| crystal | symmetry | functional | result |
|---|---|---|---|
| Ga$_2$PdSc | Cmcm | r²SCAN | first-neighbor distance r(Pd–Ga) 2.56 Å; first-neighbor distance r(Sc–Pd) 2.80 Å |
| orthorhombic MgLiN | - | r²SCAN | first-neighbor distance r(Mg–N) 2.09 Å; first-neighbor distance r(Li–N) 2.12 Å |
| La$_3$AsO$_7$ | Cmcm | r²SCAN | first-neighbor distance r(As–O) 1.85 Å; first-neighbor distance r(La–O) 2.32 Å |
| ordered Hf$_{0.25}$Ti$_{0.75}$Mn | P4/mmm | r²SCAN | first-neighbor distance r(Ti–Mn) 2.66 Å; first-neighbor distance r(Hf–Mn) 2.79 Å |
| YBaSi$_4$N$_7$ | P6$_3$mc | r²SCAN | first-neighbor distance r(Si–N) 1.70 Å; first-neighbor distance r(Y–N) 2.32 Å; first-neighbor distance r(Ba–N) 2.99 Å |
| ScNi15Zn4 | P4/mmm | r²SCAN | NN Ni–Ni separation 2.48 Å; first-neighbor distance r(Ni–Zn) 2.48 Å; first-neighbor distance r(Sc–Ni) 2.53 Å |
| Ta$_2$CuO$_6$ | Imm2 | r²SCAN | first-neighbor distance r(Ta–O) 1.92 Å; first-neighbor distance r(Cu–O) 1.99 Å |
| Fe2PtAu | Pmmm | r²SCAN | NN Fe–Fe separation 2.53 Å; first-neighbor distance r(Fe–Pt) 2.68 Å; first-neighbor distance r(Pt–Au) 2.73 Å |
| ScHfAu6 | C2/m | r²SCAN | NN Au–Au separation 2.89 Å; first-neighbor distance r(Hf–Au) 2.89 Å; first-neighbor distance r(Sc–Au) 2.90 Å |
| FeLi$_6$Cl$_8$ | I4/mmm | r²SCAN+U | first-neighbor distance r(Fe–Cl) 2.48 Å; first-neighbor distance r(Li–Cl) 2.56 Å |
| RhCoHf$_2$As$_2$ | Pm | r²SCAN | first-neighbor distance r(Co–As) 2.47 Å; first-neighbor distance r(Hf–Co) 2.48 Å; first-neighbor distance r(Hf–Rh) 2.57 Å |
| fcc Sr | - | r²SCAN | NN Sr–Sr separation 4.32 Å |
| Ag7RhF12 | R-3 | r²SCAN | first-neighbor distance r(Rh–F) 1.96 Å; first-neighbor distance r(Ag–F) 2.15 Å |
| Al$_2$IrNiCo$_2$Fe$_2$ | P$\bar{4}$m2 | r²SCAN | first-neighbor distance r(Co–Al) 2.49 Å; first-neighbor distance r(Fe–Co) 2.49 Å; first-neighbor distance r(Fe–Ni) 2.49 Å; first-neighbor distance r(Ir–Al) 2.53 Å |
| YNpGe2O8 | I-4m2 | r²SCAN | first-neighbor distance r(Ge–O) 1.75 Å; first-neighbor distance r(Np–O) 2.21 Å; first-neighbor distance r(Y–O) 2.25 Å |
| KCrSn2Cl8 | P-1 | r²SCAN+U+rVV10 | first-neighbor distance r(Cr–Cl) 2.34 Å; first-neighbor distance r(Sn–Cl) 2.61 Å; first-neighbor distance r(K–Cl) 3.06 Å |